[r2SCAN meta-GGA] Ca2Ga2O5 (Ima2, No. 46), (001) in-plane biaxial strain of -2%: energy relative to the unstrained cell = 9.738 meV/atom, mean in-plane stress, positive in tension = -6.309 GPa
[WC] SiGe (P-3m1), +1.5% biaxial strain in the (0001) plane: energy relative to the unstrained cell = 5.570 meV/atom, mean in-plane stress, positive in tension = 2.779 GPa